First-principles data

## Zr4FeAg (space group P4/mcc)
DFT-r2SCAN results
elastic stiffness C11: 131 GPa
elastic stiffness C12: 114 GPa
elastic stiffness C13: 68.2 GPa
elastic stiffness C33: 142 GPa
elastic stiffness C44: 26.8 GPa
elastic stiffness C66: 22.1 GPa

## Rb(NH₃)₂Cl (space group Ibam, #72)
r2SCAN+rVV10 results
energy above the convex hull: 15 meV atom⁻¹
E_coh: 3.31 eV per atom
density ρ: 2.18 g/cm^3

## Ta₃V₂B₆ (space group Cmmm, #65)
DFT-r2SCAN results
ΔE_f: -0.86 eV per atom

## FeCo₆ (space group R3̄m, #166)
DFT-r2SCAN results
ρλ along the worst axis: 6.75 ×10⁻¹⁶ Ω m²
transport spin polarization: 55 %

## SrNi₆Cu₆ (space group Immm, #71)
DFT-r2SCAN results
interband ε_2 at 3 eV: 12
interband ε_2 at 5 eV: 6.7

## ZnO(0001)/PdGa₅ interface
DFT-r2SCAN results
areal energy density of the interface: 0.37 J/m2

## MgGaAlS₄ (space group I4̄, #82)
DFT-r2SCAN results
powder d_eff: 6.66 pm/V
d_max for E(2ω) ∥ E(ω): 9.09 pm/V
Miller's rule coefficient Δ: 0.153 pm/V

## NaMoO2 (space group P-1), temperature: 300
derived from AMSET without the carriers' screening of phonons (r2SCAN's bands fitted to HSE06's, with spin-orbit coupling), and from the phonons' Boltzmann equation (r2SCAN) results
figure of merit zT at 900 K and optimal electron doping, with κ_l scaled from its 300 K value: 0.25

## CaPdF₆ (space group R3̄m, #166)
DFT-r2SCAN results
remark: has imaginary modes; without LO-TO splitting
maximum zone-center phonon frequency (no LO-TO splitting): 610 cm-1

## Ti3SnO8 (space group Cmmm)
DFT-HSE06 results
calculated minimum vertical gap between the valence and conduction bands: 3.36 eV

## Pb₀.₆₂₂Cd₀.₃₇₈S (space group Fm3̄m, #225), substitutionally disordered alloy
r2SCAN+rVV10 results
ΔE_f: -0.68 eV per atom

## Mg₄Ir₇As₆ (space group Im3̄m, #229)
DFT-r2SCAN results
bulk modulus B_0: 173 GPa